crystal & space group & theory & remark & result \\
\hline
Cm$_2$RuH$_6$ & Fm$\bar{3}$m, cubic & hybrid DFT (HSE06) & - & computed band gap in one spin channel 3.64 eV \\
CdZn$_2$BeSeTe$_3$ & Pm, monoclinic & DFT (PBEsol) & doubtful & mean clamped-ion dielectric constant 8.388; static refractive index n(0) averaged over directions 2.896 \\